Simulation summary

Within GFN1-xTB (tight binding), orthorhombic Nb$_2$WMoSe$_8$ (Pmm2) is found to have a unit-cell volume (12 atoms) of 222.3 Å³ and a volume per atom of 18.52 Å³.